Calculations on Ba2YWO6 in R-3m with r²SCAN+U yield an in-plane electron effective mass m*_ab of 0.98 m₀ and an electron effective mass along the c axis of 0.90 m₀.

With r²SCAN+rVV10, we obtain for K3HoBi2Se6 in C2/m an electron effective mass along the a axis of 0.34 m₀, a b-axis electron effective mass of 0.35 m₀ and a m_e* (⊥ ab) of 9.2 m₀.

Calculations on InSiPo in R-3m with r²SCAN+rVV10 yield an in-plane electron effective mass m*_ab of 0.093 m₀ and an electron effective mass along the c axis of 1.2 m₀.

With r²SCAN+rVV10, we obtain for K2AgRhCl6 in P-3m1 an in-plane electron effective mass m*_ab of 1.0 m₀ and an electron effective mass along the c axis of 6.3 m₀.

With r²SCAN+U, we obtain for HoYCr2O8 in F222 an electron effective mass along the a axis of 2.3 m₀, an electron effective mass along the c axis of 6.9 m₀ and a b-axis electron effective mass of 7.0 m₀.

With r²SCAN+rVV10, we obtain for Sn2PoS6 in P-31m an in-plane electron effective mass m*_ab of 0.55 m₀ and an electron effective mass along the c axis of 0.93 m₀.

Calculations on Cs3VCl6·4H2O in Immm with r²SCAN+U yield an electron effective mass along the a axis of 6.9 m₀.

Calculations on BaMnPF in P4/nmm with r2SCAN yield an in-plane electron effective mass m*_ab of 2.2 m₀ and an electron effective mass along the c axis of 35 m₀.

Calculations on Rb2ScPuSe4 in P2/m with r²SCAN+rVV10 yield a b-axis electron effective mass of 5.2 m₀.

Calculations on C7H8N4 in P21212 with r²SCAN+rVV10 yield an electron effective mass along the a axis of 1.6 m₀, a b-axis electron effective mass of 1.9 m₀ and an electron effective mass along the c axis of 2.4 m₀.

With r2SCAN, we obtain for Li2PHSe4 in Pmn21 an electron effective mass along the c axis of 0.54 m₀, an electron effective mass along the a axis of 0.71 m₀ and a b-axis electron effective mass of 1.3 m₀.

Calculations on tricalcium phosphate in Amm2 with r2SCAN yield a b-axis electron effective mass of 0.54 m₀, an electron effective mass along the c axis of 0.73 m₀ and an electron effective mass along the a axis of 0.83 m₀.